DFT results

Q: What does r2SCAN give for Na₄Li₇Cu₃SiTe₉ (C222₁)?
A: The bulk modulus is 29 GPa.

Task: estimate the r2SCAN result for Sc₄BSe₃ (R3̄m).
Answer: bulk modulus 81 GPa

Q: What does PBEsol give for NaMgAsO₄ (I4̄)?
A: The bulk modulus is 45 GPa.

Task: estimate the r2SCAN result for Pb₈Cd(BO₃)₆ (R3̄).
Answer: bulk modulus 41 GPa

Q: What does r2SCAN give for Sr₆O₅S (C2/m)?
A: The bulk modulus is 80 GPa.

Q: What does r2SCAN give for BaZn₂ (Imma)?
A: The bulk modulus is 31 GPa.

Task: estimate the r2SCAN result for MgHfZrZn (P4mm).
Answer: bulk modulus 81 GPa

Q: What does r2SCAN give for Sc₃SeS₂ (Immm)?
A: The bulk modulus is 99 GPa.